DFT results

We ran DFT (r2SCAN) on HfVP (P-62m) and found that its volumetric mass density is 9.56 g/cm3, its E_hull (compound itself excluded from the hull) is 58 meV atom⁻¹, its cohesive energy E_c is 5.92 eV/atom and its density of states at the Fermi level is 0.307 per eV per atom. We ran DFT (r2SCAN) on Sc2Co21B6 (Fm-3m) and found that its volumetric mass density is 7.92 g/cm3, its cohesive energy E_c is 5.15 eV/atom and its density of states at the Fermi level is 0.83 per eV per atom. When amorphous Si61B39 oxynitride with 32% N is calculated with r²SCAN+rVV10 (remark: a learned potential made the glass), the gravimetric density is 2.302 g/cm3, the Young's modulus of elasticity is 89.445 GPa, the average coordination number of the cations is 3.570, the average distance between bonded atoms is 1.583 Å and the energy of formation is -2.133 eV/atom. When NaAcPb2Se2S2 (Imm2) is calculated with DFT (r2SCAN), the volumetric mass density is 6.483 g/cm3, the mean nearest-neighbour distance is 2.965 Å, the a-axis lattice constant is 6.048 Å, the cell length b is 6.140 Å, the unit-cell edge length c is 12.23 Å and the average distance between S and its 6 nearest neighbours is 3.028 Å. When CaLaThB₃N₆ (P-1) is calculated with r²SCAN+rVV10, the volumetric mass density is 6.04 g/cm3, the E_hull (compound itself excluded from the hull) is 11 meV atom⁻¹ and the cohesive energy E_c is 6.63 eV/atom. We ran DFT (PBEsol) on Co₃Pd₂Ge₃ (P3m1) and found that its volumetric mass density is 9.552 g/cm3, its mean nearest-neighbour distance is 2.434 Å, its a-axis lattice constant is 2.845 Å, its unit-cell edge length c is 15.07 Å and its average Ge-site bond length (12 nearest neighbors) is 2.656 Å. We ran r²SCAN+rVV10 on amorphous Nb₀.₄₃Ti₀.₄La₀.₁₇Ox (remark: a learned potential made the glass) and found that its gravimetric density is 4.735 g/cm3, its Young's modulus of elasticity is 92.480 GPa, its average coordination number of the cations is 5.933, its average distance between bonded atoms is 2.079 Å and its energy of formation is -3.199 eV/atom. We ran DFT (r2SCAN) on Ce₂Mn₃Cu₉As₇ (P-6) and found that its volumetric mass density is 7.55 g/cm3. When Zr₄C₃ (C2/m) is calculated with DFT (r2SCAN), the volumetric mass density is 6.34 g/cm3, the E_hull (compound itself excluded from the hull) is 12 meV atom⁻¹, the cohesive energy E_c is 7.44 eV/atom and the density of states at the Fermi level is 0.33 per eV per atom. When BaBiMnFeO₅ (P4/nmm) is calculated with r²SCAN+U, the volumetric mass density is 7.22 g/cm3 and the E_hull (compound itself excluded from the hull) is 41 meV atom⁻¹. When auric fluoride (AuF₃) (R-3c) is calculated with DFT (r2SCAN), the volumetric mass density is 6.13 g/cm3. In the lab, AuF3 (P6122) shows a density of 6.75 g/cm³ (293 K). When Sr₇CaMnFe₇O₂₄ (R3m) is calculated with r²SCAN+U, the volumetric mass density is 5.45 g/cm3. We ran DFT (r2SCAN) on Mo₂F (P-3m1) and found that its volumetric mass density is 8.82 g/cm3, its E_hull (compound itself excluded from the hull) is 751 meV atom⁻¹ and its density of states at the Fermi level is 0.94 per eV per atom. We ran r²SCAN+U on InGaTiO₅ (Pnma) and found that its volumetric mass density is 5.92 g/cm3. We ran DFT (r2SCAN) on half-Heusler HfNiSn (F-43m) and found that its volumetric mass density is 10.57 g/cm3, its E_hull (compound itself excluded from the hull) is -197 meV atom⁻¹ and its cohesive energy E_c is 5.45 eV/atom. As measured, HfNiSn (F-43m) has a density of 10.5 g/cm³ (AgAsMg type, powder, X-ray density). When HfNbBN (R3m) is calculated with DFT (PBEsol), the volumetric mass density is 10.38 g/cm3, the mean nearest-neighbour distance is 2.262 Å, the a-axis lattice constant is 3.218 Å, the unit-cell edge length c is 15.84 Å and the average B-site bond length (6 nearest neighbors) is 2.292 Å.